{"compound": "tetragonal NdPd3H4", "space_group": "#118", "method": "r2SCAN+rVV10", "remark": "4f moments left out", "net magnetic moment per f.u. [μ_B]": 0.00}
{"compound": "orthorhombic Li2MgH4", "space_group": "#65", "method": "r2SCAN", "net magnetic moment per f.u. [μ_B]": 0.00}
{"compound": "cubic NbTiCo4", "space_group": "#216", "method": "AM05", "net magnetic moment per f.u. [μ_B]": 0.02}
{"compound": "monoclinic Tl2TcI4Br2", "space_group": "#12", "method": "r2SCAN+rVV10", "net magnetic moment per f.u. [μ_B]": 0.00}
{"compound": "tetragonal Li2ZnSnTe4", "space_group": "#82", "method": "r2SCAN+rVV10", "net magnetic moment per f.u. [μ_B]": 0.00}
{"compound": "orthorhombic VCoNi", "space_group": "#44", "method": "r2SCAN", "net magnetic moment per f.u. [μ_B]": 0.00}
{"compound": "cubic MoMn3Te4", "space_group": "#215", "method": "r2SCAN", "remark": "doubtful; another spin order may be lower", "net magnetic moment per f.u. [μ_B]": 11.00}
{"compound": "rhombohedral BeSiF6", "space_group": "#148", "method": "r2SCAN", "net magnetic moment per f.u. [μ_B]": 0.00}
{"compound": "cubic MnCoNiZn", "space_group": "#216", "method": "PBEsol", "net magnetic moment per f.u. [μ_B]": 4.12}
{"compound": "monoclinic Ni3Au", "space_group": "#12", "method": "r2SCAN", "remark": "another spin order may be lower", "net magnetic moment per f.u. [μ_B]": 2.03}
{"compound": "rhombohedral YbFe2O4", "space_group": "#166", "method": "optB88-vdW", "remark": "in its own antiferromagnetic order", "net magnetic moment per f.u. [μ_B]": 0.00}
{"compound": "tetragonal Zn5Re2N8", "space_group": "#111", "method": "r2SCAN", "net magnetic moment per f.u. [μ_B]": 0.00}
{"compound": "cubic NaRuO2", "space_group": "#227", "method": "SCAN", "net magnetic moment per f.u. [μ_B]": 1.0}
{"compound": "tetragonal GdSnO", "space_group": "#129", "method": "PBEsol", "remark": "other calculations of this phase find no net moment", "net magnetic moment per f.u. [μ_B]": 6.99}
{"compound": "orthorhombic CaB2C6", "space_group": "#63", "method": "r2SCAN", "net magnetic moment per f.u. [μ_B]": 0.00}
{"compound": "orthorhombic LiMg2AlO4", "space_group": "#65", "method": "r2SCAN+rVV10", "net magnetic moment per f.u. [μ_B]": 0.00}
{"compound": "monoclinic C4H10Cl4O2W", "space_group": "#9", "method": "r2SCAN+rVV10", "net magnetic moment per f.u. [μ_B]": 2.00}
{"compound": "orthorhombic CsPtGe", "space_group": "#64", "method": "r2SCAN", "net magnetic moment per f.u. [μ_B]": 0.00}
{"compound": "PrScSi", "space_group": "I4/mmm", "method": "PBE", "remark": "4f moments left out", "net magnetic moment per f.u. [μ_B]": 0.73}
{"compound": "orthorhombic NiBTe3", "space_group": "#58", "method": "r2SCAN+rVV10", "net magnetic moment per f.u. [μ_B]": 0.00}
{"compound": "BaMn6Fe2Ga2As2", "space_group": "I4/mmm", "method": "r2SCAN", "net magnetic moment per f.u. [μ_B]": 0.00}
{"compound": "cubic MoPt3", "space_group": "#221", "method": "PBEsol", "net magnetic moment per f.u. [μ_B]": 1.70}
{"compound": "BaIrO3", "space_group": "Pm-3m", "method": "revPBE", "net magnetic moment per f.u. [μ_B]": 0.00}
{"compound": "zircon GdVO4", "method": "vdW-DF3-opt2", "remark": "in its own antiferromagnetic order", "net magnetic moment per f.u. [μ_B]": 0.00}